Crystal	Symmetry	Method	Sommerfeld coefficient γ [mJ/(mol K²)]
B2 AlRu	Pm3̄m, No. 221	PBEsol+DMFT	4.694